First-principles data

Task: estimate the r2SCAN+rVV10 result for Tl2CdInCl5 in Immm.
Answer: energy above hull 91 meV/atom, cohesive energy 2.87 eV/atom, density 4.93 g/cm³ and formation energy with spin-orbit coupling -1.135 eV/atom

Q: What does r2SCAN+rVV10 give for Tl2PuBr6 in P-31m?
A: The energy above hull is 54 meV/atom, the cohesive energy is 3.21 eV/atom, the density is 5.45 g/cm³ and the formation energy with spin-orbit coupling is -1.267 eV/atom.

Q: What does r2SCAN give for GdRuO4 in P-1?
A: The energy above hull is 0.0 meV/atom, the cohesive energy is 5.86 eV/atom and the density is 7.27 g/cm³.

Q: What does r2SCAN+rVV10 give for KIn2GaBr4 in P2/m?
A: The energy above hull is 115 meV/atom, the cohesive energy is 2.83 eV/atom and the density is 4.04 g/cm³.